Computed values

r²SCAN predicts that F2IO2Rb [#29] has a strongest Raman line of 812 cm-1, a strongest Raman line percent of area of 25, a strongest Raman line efficiency of 230 ×10⁻⁹ per cm per sr, a total Raman efficiency of 900 ×10⁻⁹ per cm per sr and a mean electronic permittivity of 2.56. r2SCAN+rVV10 and r2SCAN predicts that ZnC2O4·2H2O [C2/c] has a strongest Raman line of 3446 cm-1, a strongest Raman line percent of area of 32, a strongest Raman line efficiency of 110 ×10⁻⁹ per cm per sr, a total Raman efficiency of 340 ×10⁻⁹ per cm per sr and a mean electronic permittivity of 2.59. r²SCAN predicts that O6RbScSe2 [#186] has a strongest Raman line of 714 cm-1, a strongest Raman line percent of area of 18, a strongest Raman line efficiency of 110 ×10⁻⁹ per cm per sr, a total Raman efficiency of 650 ×10⁻⁹ per cm per sr and a mean electronic permittivity of 3.12. r2SCAN+rVV10 and r2SCAN predicts that NH4NaPO3F·H2O [#7] has a strongest Raman line of 999 cm-1, a strongest Raman line percent of area of 10, a strongest Raman line efficiency of 24 ×10⁻⁹ per cm per sr, a total Raman efficiency of 230 ×10⁻⁹ per cm per sr and a mean electronic permittivity of 2.19. r²SCAN gives cadmium thiogallate (CdGa2S4) a strongest Raman line of 215 cm-1, a strongest Raman line percent of area of 65, a strongest Raman line efficiency of 1100 ×10⁻⁹ per cm per sr, a total Raman efficiency of 1600 ×10⁻⁹ per cm per sr and a mean electronic permittivity of 5.36. Experimentally, it has an electronic permittivity of 6.2 (along c, 300 K). r²SCAN gives GeInNbO6 [#102] a strongest Raman line of 621 cm-1, a strongest Raman line percent of area of 14, a strongest Raman line efficiency of 100 ×10⁻⁹ per cm per sr, a total Raman efficiency of 730 ×10⁻⁹ per cm per sr and a mean electronic permittivity of 4.85. r²SCAN gives Al2Mg2N4Sr [#8] a strongest Raman line of 507 cm-1, a strongest Raman line percent of area of 26, a strongest Raman line efficiency of 110 ×10⁻⁹ per cm per sr, a total Raman efficiency of 430 ×10⁻⁹ per cm per sr and a mean electronic permittivity of 4.82. r2SCAN+rVV10 and r2SCAN predicts that zincblende CdTe has a strongest Raman line of 140 cm-1, a strongest Raman line percent of area of 100, a strongest Raman line efficiency of 200 ×10⁻⁹ per cm per sr, a total Raman efficiency of 200 ×10⁻⁹ per cm per sr and a mean electronic permittivity of 7.49. Experimentally, it has an electronic permittivity of 7.2 (zincblende, 300 K). r²SCAN predicts that Zn2AlO2N [Cmc21] has a strongest Raman line of 359 cm-1, a strongest Raman line percent of area of 25, a strongest Raman line efficiency of 31 ×10⁻⁹ per cm per sr, a total Raman efficiency of 120 ×10⁻⁹ per cm per sr and a mean electronic permittivity of 4.13. r2SCAN+rVV10 and r2SCAN predicts that BaCaZnP2 [Cmc21] has a strongest Raman line of 295 cm-1, a strongest Raman line percent of area of 12, a strongest Raman line efficiency of 570 ×10⁻⁹ per cm per sr, a total Raman efficiency of 4700 ×10⁻⁹ per cm per sr and a mean electronic permittivity of 8.85. r²SCAN gives La4N2SSe2 [#12] a strongest Raman line of 565 cm-1, a strongest Raman line percent of area of 24, a strongest Raman line efficiency of 700 ×10⁻⁹ per cm per sr, a total Raman efficiency of 2900 ×10⁻⁹ per cm per sr and a mean electronic permittivity of 6.80. r²SCAN predicts that melilite-type Be2GeO7Pr2 has a strongest Raman line of 813 cm-1, a strongest Raman line percent of area of 31, a strongest Raman line efficiency of 66 ×10⁻⁹ per cm per sr, a total Raman efficiency of 210 ×10⁻⁹ per cm per sr and a mean electronic permittivity of 3.63. r2SCAN+rVV10 and r2SCAN predicts that SiTe [#36] has a strongest Raman line of 69 cm-1, a strongest Raman line percent of area of 51, a strongest Raman line efficiency of 39000 ×10⁻⁹ per cm per sr, a total Raman efficiency of 77000 ×10⁻⁹ per cm per sr and a mean electronic permittivity of 10.68. r²SCAN gives Ca6GeO8 [#225] a strongest Raman line of 535 cm-1, a strongest Raman line percent of area of 62, a strongest Raman line efficiency of 31 ×10⁻⁹ per cm per sr, a total Raman efficiency of 50 ×10⁻⁹ per cm per sr and a mean electronic permittivity of 3.37. r²SCAN gives NiSbTm [#216] a strongest Raman line of 182 cm-1, a strongest Raman line percent of area of 88, a strongest Raman line efficiency of 10000 ×10⁻⁹ per cm per sr, a total Raman efficiency of 12000 ×10⁻⁹ per cm per sr and a mean electronic permittivity of 16.52. r2SCAN+rVV10 and r2SCAN gives CdSe4Zn3 [#115] a strongest Raman line of 234 cm-1, a strongest Raman line percent of area of 29, a strongest Raman line efficiency of 47 ×10⁻⁹ per cm per sr, a total Raman efficiency of 160 ×10⁻⁹ per cm per sr and a mean electronic permittivity of 6.46. r²SCAN predicts that MgSe8Zn7 [#216] has a strongest Raman line of 58 cm-1, a strongest Raman line percent of area of 27, a strongest Raman line efficiency of 16 ×10⁻⁹ per cm per sr, a total Raman efficiency of 58 ×10⁻⁹ per cm per sr and a mean electronic permittivity of 6.11. r²SCAN gives BaO4SiZn [#173] a strongest Raman line of 410 cm-1, a strongest Raman line percent of area of 15, a strongest Raman line efficiency of 20 ×10⁻⁹ per cm per sr, a total Raman efficiency of 140 ×10⁻⁹ per cm per sr and a mean electronic permittivity of 3.01. r²SCAN gives Be4O7Te [#216] a strongest Raman line of 814 cm-1, a strongest Raman line percent of area of 72, a strongest Raman line efficiency of 250 ×10⁻⁹ per cm per sr, a total Raman efficiency of 350 ×10⁻⁹ per cm per sr and a mean electronic permittivity of 3.13. r²SCAN predicts that LaF3 [P-3c1] has a strongest Raman line of 376 cm-1, a strongest Raman line percent of area of 17, a strongest Raman line efficiency of 18 ×10⁻⁹ per cm per sr, a total Raman efficiency of 100 ×10⁻⁹ per cm per sr and a mean electronic permittivity of 2.76.